Computed values

formula, space group, case, theory, result
SrIr3Si7, "R-3c, rhombohedral", -, r2SCAN meta-GGA, reflectivity for light of wavelength 450 nm 45 %; reflectivity for light of wavelength 550 nm 43 %; reflectivity for light of wavelength 633 nm 44 %; reflectivity for light of wavelength 650 nm 44 %
Rb2IrBr4F2, I4/mmm, -, r2SCAN+rVV10, effective density of states at the valence band edge at 300 K 1.6e+20 cm⁻³; splitting between the top valence band and the next same-spin band 0.28 eV; magnitude of the VBM offset between spin channels 0.27 eV
CaAl2Se4, "Cccm, orthorhombic", -, "HSE06, with r2SCAN's spin-orbit correction", theoretical absorber energy bandgap (E_g) in the photodiode 3.86 eV
SnS2, R-3m, "(0001) surface, ending in S over Sn", r2SCAN+rVV10, E_cleav 17.6 meV/Å²; average surface stress (f_xx + f_yy)/2 (positive in tension) 0.1 N/m